r²SCAN predicts that Sc4InN3 [P63/mmc] has an elastic constant (C11) of 306 GPa, an elastic constant (C12) of 82.9 GPa, an elastic constant (C13) of 58.2 GPa, an elastic constant (C33) of 280 GPa and an elastic constant (C44) of 92.0 GPa.